{"formula": "SrFeOS", "sg": "P21/m", "xc": "HSE06", "electronic permittivity": 4.69, "refractive index": 2.16, "birefringence": 0.027, "reflectance below the gap": 0.135, "electronic polarisability [Å³ per formula unit]": 9.43}
{"formula": "NS2O", "sg": "P-1", "case": "at 4 GPa", "xc": "PET-OMAD-S+D3(BJ) (machine-learned potential)", "remark": "without LO-TO splitting", "highest zone-center phonon [cm-1]": 1130}